Compound	Space group	System	Theory	Remark	Result
full-Heusler Co<sub>2</sub>FeAl	-	-	r2SCAN	-	absorption cross section per particle volume (C<sub>abs</sub>/V) for a small sphere immersed in water, 400 to 700 nm 12 μm²/μm³; absorption cross section per particle volume (C<sub>abs</sub>/V) for a small sphere immersed in water, 700 to 1350 nm 6.7 μm²/μm³
IrSbSe	Pca2<sub>1</sub>, orthorhombic	free carriers (electrons)	r2SCAN + SOC	The undoped crystal's own electrons and holes change the coefficient by 10 μV/K or more up to 10¹⁸ per cm³ at 900 K, and the second set's often at heavier doping and lower temperature too. Those values hang on the gap, and on giving electrons and holes the same relaxation time. r2SCAN usually makes a gap too narrow. HSE06 gives these bands a gap of 1.55 eV	thermopower S with 1e+18 carriers/cm³ at room temperature -439 μV K⁻¹; thermopower S with 1e+19 carriers/cm³ at room temperature -246 μV K⁻¹; thermopower S with 1e+20 carriers/cm³ at room temperature -89 μV K⁻¹; thermopower S with 1e+21 carriers/cm³ at room temperature -49 μV K⁻¹